Formula  Space group  Theory  Result
HfSiC2  No. 115  PW91  unit-cell volume (Z = 1) 52.99 Å³; volume per atom 13.25 Å³
Al2Co5Mo  No. 166  MACE-MPA-0 (machine-learned potential)  unit cell volume (hexagonal axes) 288.2 Å³; number of formula units Z 3
Cu2LiGe  No. 225  HSE  cell volume (16 atoms) 204.2 Å³
Mo5Nb2  No. 12  GGA-PBEsol  volume of the conventional unit cell (14 atoms) 222.4 Å³; volume per atom 15.89 Å³